Simulation summary

K₂Sn₂O₃ (potassium tin oxide) (Pmmn, No. 59) was studied in DFT (r2SCAN), where its magnetic moment equals 0.00 μB per formula unit.
Within DFT (r2SCAN), Ti₂GeSi₃ (C2, No. 5) is found to have a magnetic moment of 0.00 μB per formula unit.